Simulation summary

Crystal  Symmetry  Theory  Result
Au3Al2  Pnma  r2SCAN meta-GGA  ρλ product along the least favorable axis 21.8 ×10⁻¹⁶ Ω m²
monoclinic Cr5PbSe8  C2/m  r2SCAN meta-GGA  ρλ product along the least favorable axis 199 ×10⁻¹⁶ Ω m²; charge-current spin polarization P_j -3 %
orthorhombic AgMg6Ni2  Immm  r2SCAN meta-GGA  ρλ product along the least favorable axis 16.7 ×10⁻¹⁶ Ω m²
tetragonal Ge4Pt3RuSr2  P-4m2  r2SCAN meta-GGA  ρλ product along the least favorable axis 41.0 ×10⁻¹⁶ Ω m²